Computed values

C₁₂H₁₆CaK₂N₁₂O₁₆ in C2/m, lanthanum on the calcium site / HSE (remark: further charges may be stable) / (+/0) charge transition level above the VBM 5.49 eV / (+/0) charge transition level below the CBM 0.71 eV
Cs₂RbInP₂ in Ibam, indium on the rubidium site / r²SCAN+rVV10 with HSE06 band edges / (2+/+) charge transition level above the VBM 0.36 eV / (2+/+) charge transition level below the CBM 1.20 eV / (+/0) charge transition level above the VBM 0.44 eV / (+/0) charge transition level below the CBM 1.11 eV
calcium metavanadate (CaV₂O₆) in C2/m, oxygen vacancy, site 4i at 0.09 0 0.73 / HSE (remark: further charges may be stable) / (2+/+) charge transition level above the VBM 1.92 eV / (2+/+) charge transition level below the CBM 2.58 eV
MgGa₂SiN₄ in I-42m, gallium vacancy / r²SCAN with HSE06 band edges / (2−/3−) charge transition level above the VBM 2.92 eV / (2−/3−) charge transition level below the CBM 1.27 eV
aluminum orthoarsenate (AlAsO₄) in P3₁21, magnesium on the aluminum site / r²SCAN with HSE06 band edges (remark: further charges may be stable) / (0/−) charge transition level above the VBM 2.31 eV / (0/−) charge transition level below the CBM 3.97 eV
InAlN₂ in Pmc2₁, nitrogen vacancy, site 2a at 0 0.19 0.59 / HSE (remark: further charges may be stable) / (3+/+) charge transition level above the VBM 0.37 eV / (3+/+) charge transition level below the CBM 2.14 eV / (+/0) charge transition level above the VBM 2.48 eV / (+/0) charge transition level below the CBM 0.03 eV
SrCa₂Te₃ in Immm, tellurium vacancy, site 4j at 0.5 0 0.17 / HSE (remark: further charges may be stable) / (2+/+) charge transition level above the VBM 1.23 eV / (2+/+) charge transition level below the CBM 1.10 eV / (+/0) charge transition level above the VBM 2.02 eV / (+/0) charge transition level below the CBM 0.31 eV
triclinic tungstia, carbon on the oxygen site, site 2i at 0.22 0.03 1.01 / HSE (remark: further charges may be stable) / (+/0) charge transition level above the VBM 2.97 eV / (+/0) charge transition level below the CBM 0.00 eV
WS2 in P-6m2, Cl on S's site, site 2h at 1/3 2/3 0.08 / HSE / (+/0) charge transition level above the VBM 1.20 eV / (+/0) charge transition level below the CBM 0.49 eV
Na₈Ga₂O₇ in P2₁/c, cobalt on the gallium site, site 4e at 0.19 0.72 0.15 / DD-RSH-CAM / (2+/+) charge transition level above the VBM 0.57 eV / (2+/+) charge transition level below the CBM 5.74 eV / (+/0) charge transition level above the VBM 1.84 eV / (+/0) charge transition level below the CBM 4.47 eV / (0/−) charge transition level above the VBM 4.52 eV / (0/−) charge transition level below the CBM 1.79 eV
silver bismuth sulphide (AgBiS₂) in R-3m, silver self-interstitial / r²SCAN with HSE06 band edges / (+/0) charge transition level above the VBM 1.11 eV / (+/0) charge transition level below the CBM 0.00 eV
Cu₂ZrTe₃ in C2/m, antimony on the tellurium site, site 4i at 0.25 0 0.22 / HSE / (0/−) charge transition level above the VBM 0.02 eV / (0/−) charge transition level below the CBM 0.28 eV
zinc blende indium monoarsenide, interstitial cobalt atom / r²SCAN+rVV10 with HSE06 band edges (remark: further charges may be stable) / (2+/+) charge transition level above the VBM 0.04 eV / (2+/+) charge transition level below the CBM 0.38 eV
BN in F-43m, Be on B's site next to a vacancy of B / r²SCAN (remark: Be_B–v_B(-3) may not be converged; Be_B–v_B can rearrange into a lower defect) / (2−/3−) charge transition level above the VBM 2.87 eV
La₂Hf₂O₇ glass, interstitial hydrogen atom, mean over sites / HSE (remark: this method failed its lab check; a learned potential made the glass) / (+/−) charge transition level above the VBM 3.61 eV / (+/−) charge transition level below the CBM 1.72 eV
amorphous Al2O3, Mo on Al's site, mean over sites / HSE (remark: this method failed its lab check; a learned potential made the glass) / (3+/2+) charge transition level above the VBM 0.93 eV / (3+/2+) charge transition level below the CBM 4.53 eV / (2+/+) charge transition level above the VBM 2.35 eV / (2+/+) charge transition level below the CBM 3.11 eV / (+/0) charge transition level above the VBM 3.28 eV / (+/0) charge transition level below the CBM 2.18 eV
CaAgSbTe₃ in P2₁/m, tellurium self-interstitial / HSE / (2+/0) charge transition level above the VBM 0.49 eV / (2+/0) charge transition level below the CBM 0.73 eV / (0/2−) charge transition level above the VBM 0.93 eV / (0/2−) charge transition level below the CBM 0.28 eV
defect chalcopyrite zinc gallium sulfide, sulfur on the zinc site / r²SCAN with HSE06 band edges (remark: further charges may be stable) / (−/2−) charge transition level above the VBM 2.19 eV / (−/2−) charge transition level below the CBM 1.36 eV
lanthanum oxytelluride (La₂O₂Te) in I4/mmm, interstitial hydrogen atom / HSE / (+/−) charge transition level above the VBM 1.09 eV / (+/−) charge transition level below the CBM 1.69 eV
rutile germanium(IV) oxide, vacancy–arsenic complex (V_Ge–As_Ge) / PBE0 (remark: As_Ge–v_Ge(+1) can rearrange into a lower defect; the host may rearrange around As_Ge–v_Ge(+1); the host may rearrange around As_Ge–v_Ge(0); As_Ge–v_Ge can rearrange into a lower defect) / (+/0) charge transition level above the VBM 1.49 eV
NbSeCl3 in P2/c, Cl vacancy, site 4g at 0.36 0.29 0.07 / r²SCAN+rVV10 with HSE06 band edges / (+/0) charge transition level above the VBM 0.76 eV / (+/0) charge transition level below the CBM 1.06 eV
SbO(AsO₄) in P2₁2₁2₁, antimony vacancy / r²SCAN with HSE06 band edges / (3+/2+) charge transition level above the VBM 0.66 eV / (3+/2+) charge transition level below the CBM 3.31 eV / (2+/+) charge transition level above the VBM 1.37 eV / (2+/+) charge transition level below the CBM 2.60 eV / (2−/3−) charge transition level above the VBM 3.16 eV / (2−/3−) charge transition level below the CBM 0.80 eV
BaYAgTe₃ in Cmcm, magnesium on the yttrium site / HSE / (0/−) charge transition level above the VBM 0.02 eV / (0/−) charge transition level below the CBM 1.34 eV
AlF3 in Cmcm, Cl on F's site, site 16h at 0.18 0.11 0.53 / r²SCAN with HSE06 band edges / (2+/+) charge transition level above the VBM 1.26 eV / (2+/+) charge transition level below the CBM 9.00 eV / (+/0) charge transition level above the VBM 2.36 eV / (+/0) charge transition level below the CBM 7.90 eV